{"formula": "Cu4Si4YZr", "sg": "P4/mmm, #123", "case": "point defect Fe_{Cu}, 12.5% Fe", "xc": "PBEsol", "electronic DOS in a window of about ±0.4 eV centered on the Fermi energy [states/eV per atom]": 0.323, "electron spin polarization in an energy window around E_F [%]": -10.16, "maximum atom-resolved spin moment [Bohr magnetons]": 1.242}